Simulation summary

Formula & Symmetry & System & Method & Result \\
\hline
Bi2Se3 & P2_1/m, monoclinic & biaxially strained by -3% in the (100) plane & r2SCAN & longest distance from Bi to its first shell of neighbours 3.138 Å; strain normal to the (100) plane 3.279 % \\
Sc8BiSbTe6 & Fmm2, orthorhombic & - & r2SCAN & longest distance from Bi to its first shell of neighbours 2.978 Å \\